Computed values

According to r2SCAN+rVV10, CaSnO3(001) [Pnma] on AlInAs2(100) [P-4m2] [zincblende (110)] has a work of separation of 2.08 J m⁻², a d_min (film–substrate) of 1.81 Å and an interface dipole barrier of -1.30 eV.
At the r2SCAN+rVV10 level, cubic CuInCr4Te8 (F-43m) shows a Cu 3d partial density of states at the Fermi level per eV per Cu atom of 0.041, an In 5s partial density of states at the Fermi level per eV per In atom of 0.028, an In 5p partial density of states at the Fermi level per eV per In atom of 0.015, a Cr 3d partial density of states at the Fermi level per eV per Cr atom of 0.029, a Te 5s partial density of states at the Fermi level per eV per Te atom of 0.003 and a Te 5p partial density of states at the Fermi level per eV per Te atom of 0.070.